TiV2 in Fd-3m
functional: MEAM (force field)
conventional cell volume (Z = 8): 359.0 Å³
volume per atom: 14.96 Å³

sodium bismuth fluoride in #166
functional: PET-OMAD-S (machine-learned potential)
conventional cell volume (hexagonal axes): 273.0 Å³
number of atoms in the cell: 18

Sc₄TiN₅ in #139
functional: r2SCAN+rVV10
conventional cell volume: 217.6 Å³
number of atoms in the cell: 20

SbB₅N₆ in #187
functional: PBE+D3(BJ)
conventional cell volume (12 atoms): 132.1 Å³

TlLuO₂ in #166
functional: HSE06+D3
conventional cell volume (hexagonal axes): 188.6 Å³
number of atoms in the cell: 12

CaNi₂Al in #194
functional: r2SCAN+rVV10
conventional cell volume (Z = 2): 141.8 Å³

GaAlN₂ in #166
functional: PET-OMat-S+D3(BJ) (machine-learned potential)
conventional cell volume (hexagonal axes, 12 atoms): 106.2 Å³

Pb₂MgSe₃ in #164
functional: PBEsol
conventional cell volume: 154.4 Å³
number of atoms in the cell: 6

In₂Ga₂SeS₃ in #6
functional: HSE06
conventional cell volume: 240.4 Å³
number of atoms in the cell: 8
volume per atom: 30.06 Å³

GaAl₂N₃ in #156
functional: PBEsol
conventional cell volume (Z = 2): 129.3 Å³

Fe2PtPd3Rh2 in Pmmm
functional: PET-OMat-S (machine-learned potential)
conventional cell volume: 114.9 Å³
number of atoms in the cell: 8
volume per atom: 14.36 Å³

HgH2 in P42/mnm
functional: r2SCAN
conventional cell volume (6 atoms): 97.13 Å³
volume per atom: 16.19 Å³

TiIrAgGa in #216
functional: MS0
conventional cell volume: 240.6 Å³
number of atoms in the cell: 16
volume per atom: 15.04 Å³

ZrIr3Si2 in C2/m
functional: r2SCAN
conventional cell volume (Z = 6): 554.4 Å³
volume per atom: 15.40 Å³

CaSe₂ in #15
functional: PBEsol
conventional cell volume (12 atoms): 297.7 Å³

Mn₃B₁₀ in #12
functional: PBEsol
conventional cell volume (Z = 4): 375.4 Å³